formula  symmetry  functional  remark  magnetic moment per formula unit [μB]
Bi2Te3  P-31c  optB86b-vdW  -  0.00
δ-Sb2Te  -  rev-vdW-DF2  -  0.00
tetragonal Al3RhCo2  P4/mmm, tetragonal  r²SCAN  other calculations of this phase find no net moment  0.57
triclinic WCuO4  -  PBEsol+SOC  not the ground state  0.98
tetragonal TiGa2InP4  P-42m, tetragonal  GGA-PBEsol  another spin order may be lower  0.83
orthorhombic Ni4PtPdFe2B4  Amm2, orthorhombic  HSE  another spin order may be lower  6.26
rhombohedral Hf4CN3  R-3m, rhombohedral  r²SCAN  -  0.00
triclinic In9B  P-1, triclinic  r²SCAN  -  0.00
tetragonal Ga2NiCo2IrFe2  P-4m2, tetragonal  AM05+SOC  -  8.46
Mn3Sn  Pm-3n  WC  not the ground state  10.59
tetragonal Cu4SmP2  P42/mnm, tetragonal  r²SCAN  4f moments left out  0.00
Sc7HfV7O28(CO4)  Cm  r²SCAN  -  0.00
orthorhombic GaNaO2  Pbca, orthorhombic  r²SCAN  -  0.00
tetragonal RhCo2V  P4/mmm, tetragonal  r²SCAN  -  1.82
EuOS  Cmce  r²SCAN  the magnetic order is undecided  6.13
NaCuHfSe3  Pnma  r²SCAN  -  0.00